Computed values

When thallium hafnium bromide [C2/m, no. 12] is calculated with r2SCAN meta-GGA, the volume of the unit cell is 597.3 Å³ and the number of atoms in the cell is 18. When PdAlF$_{6}$ [C2/m, no. 12] is calculated with vdW-DF3-opt2, the cell volume (16 atoms) is 195.1 Å³ and the volume per atom is 12.19 Å³. When yuanjiangite (AuSn) is calculated with AM05, the conventional cell volume (Z = 2) is 91.16 Å³. When TlIn$_{2}$P$_{3}$ [I$\bar{4}$m2, no. 119] is calculated with r2SCAN+D3(BJ), the cell volume V is 311.0 Å³, the number of formula units Z is 2 and the volume per atom is 25.91 Å³.